Calculated properties

1. tantalum niobium oxide (Ta2NbO8) (P2, no. 3): r2SCAN ΔE vs. competing phases 41 meV atom⁻¹